r2SCAN+rVV10 run on Ba4Fe3Se10 [No. 14] finished: elastic shear modulus = 22.4 GPa, Young's modulus (Y) = 56.8 GPa, Poisson's ratio = 0.27, density ρ = 5.51 g/cm3, bulk modulus B = 40.8 GPa, universal anisotropy factor A_U = 0.77
r2SCAN + spin-orbit coupling run on Ag2HgGeTe3Se [Cm], electrons (remark: The undoped crystal's own electrons and holes change the coefficient by 10 μV/K or more up to 10¹⁸ per cm³ at 300 K, up to 10¹⁹ at 600 K and up to 10¹⁹ at 900 K, and the second set's often at heavier doping and lower temperature too. Those values hang on the gap, and on giving electrons and holes the same relaxation time. r2SCAN usually makes a gap too narrow. HSE06 gives these bands a gap of 0.38 eV) finished: thermopower S with 1e+18 carriers/cm³ at 300 K = -198 uV/K, thermopower S with 1e+19 carriers/cm³ at 300 K = -141 uV/K, thermopower S with 1e+20 carriers/cm³ at 300 K = -65 uV/K
r2SCAN meta-GGA run on MgPd5Te [P4/mmm] finished: elastic shear modulus = 50 GPa, Young's modulus (Y) = 133 GPa
r2SCAN with HSE06 band edges run on 2H-BaNiO3 [No. 194], F_O (remark: further charges may be stable) finished: zero-phonon line (ZPL) for hole capture at q = 0 = 1.78 eV, reorganisation energy λ for hole capture by a centre of charge 0 = 0.88 eV, average phonon energy ⟨ħω⟩ for hole trapping at a defect of charge 0 = 44 meV, Huang–Rhys factor S (lower bound, hole capture, q = 0) = 20.0, classical nonradiative hole-trapping barrier (defect charge 0 before capture) = 0.23 eV, PL peak position for radiative hole capture by the 0 charge state = 0.90 eV
r2SCAN+rVV10 run on PdHg(110)/cubic CdS(110) interface finished: shortest distance across the interface = 2.55 Å, interfacial dipole = -0.35 eV
DFT (PBEsol) run on AuInSb [No. 216], (1 1 0)-oriented surface, slab thickness = 4.7 Å finished: density of states within about 0.2 eV of the Fermi energy = 0.450 states/eV per atom
r2SCAN meta-GGA run on RbCd(SCN)3 [P21/c] finished: convex hull distance ΔE_hull = 202 meV/atom, cohesion energy = 4.53 eV atom⁻¹, density ρ = 2.54 g/cm3
r2SCAN meta-GGA run on NbO2 [No. 12], (2 0 -1)-oriented surface, NbO termination above O finished: work function = 3.70 eV